First-principles data

When KSmPdO3 [C2/m] is calculated with r2SCAN (remark: 4f moments left out), the total spin moment per formula unit is 0.00 μB.